DFT results

Q: What does PET-OMat-S (machine-learned potential) give for Fe2Rh6AlGa3 (I4mm)?
A: The unit cell volume is 330.1 Å³, the number of formula units Z is 2 and the volume per atom is 13.75 Å³.

Q: What does r²SCAN give for MnPd5In2 (Fmmm)?
A: The unit cell volume is 516.8 Å³ and the number of formula units Z is 4.